DFT results

With VASP (PBEsol), we obtain for CuGaO₂ (dopant: Mg, doping density: 10^20.5/cm³, growth: 650 °C at anion share 0.55 and Cu share 1) a log10 of the free hole concentration p in cm⁻³ of 19.44 and a decimal logarithm of the compensation charge density in cm⁻³ of 14.38.

With our DFT code (r2SCAN), we obtain for CuAlO₂ (dopant: Mg, doping density: 10^17.5/cm³, growth: 890 °C at anion share 0.8 and Cu share 1) a log10 of the free hole concentration p in cm⁻³ of 18.72, a decimal logarithm of the compensation charge density in cm⁻³ of 12.62 and a supersaturation of the dopant of -1.26 eV.

Calculations on InAs, doped with 10^20.65 cm⁻³ Zn, grown at 900 °C with anion share 0.7 with VASP (PBEsol with hybrid band edges) yield a log10 of the free hole concentration p in cm⁻³ of 19.58, a decimal logarithm of the compensation charge density in cm⁻³ of 20.23, a log10 dopant solubility [cm^-3] of 21.00 and a supersaturation of the dopant of -0.0562 eV.

With VASP (PBEsol with hybrid band edges), we obtain for sodium-doped CuI with a dopant concentration of 10^15.5 cm⁻³, grown at 350 °C with anion share 0.4 and a hydrogen partial pressure of 10^0 bar (remark: hydrogen from H2 or its compound with the anion, whichever gives it the lower chemical potential) a log10 of the free hole concentration p in cm⁻³ of 18.59, an acceptor binding energy of 0.150 eV, a log10 dopant solubility [cm^-3] of 17.27 and a supersaturation of the dopant of -0.219 eV.